DFT results

Task: estimate the r2SCAN+rVV10 result for Al₂P₄S₁₃ (P1̄).
Answer: bulk modulus B 18 GPa

Task: estimate the hybrid DFT (HSE06) result for CoMn₃O₈ (P6₃mc).
Answer: calculated lowest direct bandgap 2.39 eV

Task: estimate the r2SCAN+rVV10 result for C8H14CdO12 (P-1).
Answer: electron effective mass me* at 5° from a 4.2 m_0, electron effective mass at 7° from the b axis 5.7 m_0 and electron effective mass at 4° from the normal to the ab plane 36 m_0

Q: What does r2SCAN+U give for AuCr(SO4)2 (C2/m)?
A: The convex hull distance ΔE_hull is 63 meV per atom, the crystallographic density Dx is 4.31 g/cm^3 and the formation energy E_f calculated with spin–orbit coupling (SOC) is -1.456 eV per atom.

Q: What does DFT (r2SCAN) give for HfIrPdIn (F4̄3m)?
A: The hafnium 5d occupation number per atom is 2.9, the Hf 5d-band center vs. EF (occupied states) is -3.30 eV, the iridium 5d occupation number per atom is 8.1, the Ir 5d-band center vs. EF (occupied states) is -2.98 eV, the palladium 4d occupation number per atom is 9.3 and the Pd 4d-band center vs. EF (occupied states) is -3.80 eV.

Task: estimate the DFT (r2SCAN) result for Ni₉CuSb₂ (P4/mmm).
Answer: elastic stiffness constant C11 285 GPa, elastic stiffness constant C12 135 GPa, elastic stiffness constant C13 153 GPa, elastic stiffness constant C33 263 GPa, elastic stiffness constant C44 107 GPa and elastic stiffness constant C66 93.9 GPa

Q: What does r2SCAN+rVV10 give for In₂GaPuBr₆ (R3)?
A: The absolute value of the spin moment μS at the Pu site (SOC included) is 4.63 μ_B and the net spin magnetisation including spin-orbit coupling is 4.86 μB per formula unit.

Task: estimate the DFT (r2SCAN) result for Sc4Ni13C4 (Cmmm).
Answer: Im ε_inter at ħω = 0.5 eV 72, Im ε_inter at ħω = 0.75 eV 49, Im ε_inter at ħω = 1 eV 37, Im ε_inter at ħω = 1.25 eV 30, Im ε_inter at ħω = 1.5 eV 23 and Im ε_inter at ħω = 2 eV 19

Task: estimate the r2SCAN + SOC result for KCuVCl₆ (C2).
Answer: orbital moment μL of Cu for b-axis magnetisation 0.024 μ_B and orbital moment μL of V for b-axis magnetisation -0.033 μ_B

Task: estimate the rev-vdW-DF2 result for delafossite LaCuO₂ (R3̄m) (+1.2% biaxial strain in the (0001) plane) (remark: doubtful: the differences between the cells may be largely numerical noise or rounding).
Answer: minimum optical phonon frequency ω_min at the Γ point (imaginary modes negative) 106.5 1/cm

Q: What does r2SCAN+rVV10 with HSE06 band edges give for interstitial Cu in PdSe2O5 (C2/c) (remark: further charges may be stable)?
A: The zero-phonon energy for hole capture at a centre of charge 0 is 2.01 eV, the relaxation energy for hole capture in charge state 0 is 0.57 eV, the avg. phonon energy (h⁺ capture at q = 0) is 60 meV, the lower bound on the Huang–Rhys factor S for hole capture in charge state 0 is 9.5, the classical hole capture barrier from the configuration coordinate diagram (initial charge 0) is 0.92 eV and the luminescence peak if a centre of charge 0 captures a hole radiatively is 1.44 eV.

Task: estimate the r2SCAN+rVV10 shifted to the HSE06 gap result for C₂₄H₂₆N₂O₁₄Zn₂ (P1̄).
Answer: calculated energy difference ΔE (absorption onset minus band gap) 0.05 eV, direct absorption onset at α = 10 μm⁻¹ 4.14 eV, α_dir(589 nm) 0.00 per μm and η_max of an ideal 0.5 μm thick solar cell (direct transitions only) 2.5 %

Q: What does DFT (r2SCAN) give for Co₂₇Zr₇₃ metallic glass (remark: a learned potential made the glass)?
A: The specific heat capacity in the harmonic approximation at 500 K is 0.297 J/(g K) and the specific heat capacity in the harmonic approximation at 600 K is 0.298 J/(g K).

Task: estimate the HSE06+BSE result for scheelite-type calcium molybdate (I4₁/a) (+2% biaxial strain in the (110) plane).
Answer: Eb (lowest direct exciton) 1.393 eV, lowest bright exciton energy 3.782 eV and RI at 589 nm (incl. excitons) 2.093
When unstrained CaMoO4 (powellite, tetragonal, I41/a) is measured, the refractive index is 1.974 (at 589 nm).

Q: What does DFT (r2SCAN) give for La₃CoCu (P1̄)?
A: The elastic stiffness constant C44 is 16.1 GPa, the elastic stiffness constant C55 is 9.5 GPa, the elastic stiffness constant C66 is 11.5 GPa, the elastic stiffness constant C14 is -1.3 GPa, the elastic stiffness constant C15 is 2.7 GPa and the elastic stiffness constant C16 is 1.0 GPa.

Q: What does PET-OMAD-S (machine-learned potential) give for Ba₃SrPd₂Au (R3m)?
A: The speed of sound (shear waves, polycrystal) is 1.312 km s⁻¹ and the Debye temperature ΘD from the average sound velocity is 138.3 K.

Task: estimate the DFT (r2SCAN) result for RhAsTe (P213).
Answer: isochoric specific heat capacity (298 K) 0.229 J/(g K)

Task: estimate the DFT (r2SCAN) result for Gd₂Nb₃Ge₄ (Pnma).
Answer: PDOS(EF) of gadolinium 5d orbitals per eV per atom of Gd 0.24, PDOS(EF) of gadolinium 4f orbitals per eV per atom of Gd 0.027, PDOS(EF) of niobium 4d orbitals per eV per atom of Nb 0.66, PDOS(EF) of germanium 4s orbitals per eV per atom of Ge 0.005 and PDOS(EF) of germanium 4p orbitals per eV per atom of Ge 0.098

Task: estimate the r2SCAN+rVV10 result for La₄GaTe₃ (P2/c) (remark: metallic, and in good metals electrons carry most of the heat).
Answer: electronic thermal conductivity at room temperature from the Wiedemann–Franz law (r2SCAN) 15 W/(m·K), ratio of bulk modulus to shear modulus 1.86, longitudinal sound velocity 3.89 km s⁻¹, vt 2.18 km s⁻¹, mean sound velocity vm 2.42 km s⁻¹, Debye temperature θD 224 K and minimum lattice thermal conductivity κ_min 0.44 W/(m·K)

Q: What does HSE06 + SOC give for positive charge carriers (holes) in Bi₃CuS₅ (C2/m)?
A: The maximum PF/τ at room temperature is 8.1 ×10¹⁰ W/(m K² s), the maximum PF/τ at 600 K is 19 ×10¹⁰ W/(m K² s) and the maximum PF/τ at 900 K is 29 ×10¹⁰ W/(m K² s).

Q: What does DFT (r2SCAN) give for dhcp Gd (P63/mmc)?
A: The formation energy from the elements is 0.03 eV per atom.

Q: What does DFT (r2SCAN) give for substitutional Ge complexed with interstitial C in diamond (carbon) (remark: Ge_C–C_i(-2) may not be converged)?
A: The charge-state transition level (-/2-) referenced to the VBM is 4.61 eV.

Q: What does DFT (r2SCAN) give for TaV₃Ga₂ (C2/m)?
A: The CIELAB lightness is 78, the a* coordinate in CIELAB color space is 0.00, the CIE b* is 1 and the C* (CIELAB color) is 1.

Q: What does DFT (PBEsol) give for the AgBiSF₂(1 0 0) surface (Cmcm) (7.6 Å film)?
A: The VBM depth below vacuum is 6.13 eV.

Q: What does DFT (r2SCAN) give for LaPtCu (P6̄m2)?
A: The elastic stiffness constant C11 is 142 GPa, the elastic stiffness constant C12 is 124 GPa, the elastic stiffness constant C13 is 67.4 GPa, the elastic stiffness constant C33 is 108 GPa and the elastic stiffness constant C44 is 22.0 GPa.

Q: What does DFT (r2SCAN) give for Sr2SnSe3F2 (Pnma)?
A: The CBM effective mass is 0.73 m_0.

Q: What does r2SCAN+rVV10 give for LaYSe₂ (R3̄m)?
A: The wavelength of the reflectance dip is 400 nm and the minimum reflectance of the dip is 7 %.

Task: estimate the GW (G0W0@r2SCAN) result for ZnAlAsS (R3m).
Answer: calculated lowest direct bandgap 2.68 eV, quasiparticle weight at the valence band maximum 0.79, quasiparticle weight at the conduction band minimum 0.81, calculated energy gap including spin-orbit interaction 2.59 eV and calculated Eg^dir (with SOC) 2.59 eV

Q: What does r2SCAN+rVV10 shifted to the HSE06 gap give for Cs4CeY3S8 (R-3m)?
A: The calculated energy difference ΔE (absorption onset minus band gap) is 2.39 eV, the direct absorption onset at α = 10 μm⁻¹ is 5.29 eV, the α_dir(589 nm) is 0.00 per μm and the η_max of an ideal 0.5 μm thick solar cell (direct transitions only) is 3.3 %.

Q: What does r2SCAN+rVV10 give for the RaMnS₂(1 3 0) surface (Cmcm) (no spin)?
A: The surface energy is 0.60 J/m2.

Q: What does r2SCAN shifted to the HSE06 gap give for Sr₂Mg(OH)₆ (P2₁/c)?
A: The direct absorption onset at α = 1 μm⁻¹ is 6.46 eV, the calculated energy difference ΔE (absorption onset minus band gap) is 0.07 eV, the direct absorption onset at α = 10 μm⁻¹ is 7.30 eV, the α_dir(589 nm) is 0.00 per μm and the η_max of an ideal 0.5 μm thick solar cell (direct transitions only) is 0.0 %.

Task: estimate the r2SCAN + SOC result for conduction-band electrons in silicon monotelluride (SiTe) (Cmc2₁) (remark: The undoped crystal's own electrons and holes change the coefficient by 10 μV/K or more up to 10¹⁸ per cm³ at 600 K and up to 10¹⁹ at 900 K, and the second set's often at heavier doping and lower temperature too. Those values hang on the gap, and on giving electrons and holes the same relaxation time. r2SCAN usually makes a gap too narrow. HSE06 gives these bands a gap of 0.91 eV).
Answer: S (300 K, doping 1e+18 cm⁻³) -420 μV/K, S (300 K, doping 1e+19 cm⁻³) -228 μV/K, S (300 K, doping 1e+20 cm⁻³) -76 μV/K and S (300 K, doping 1e+21 cm⁻³) -30 μV/K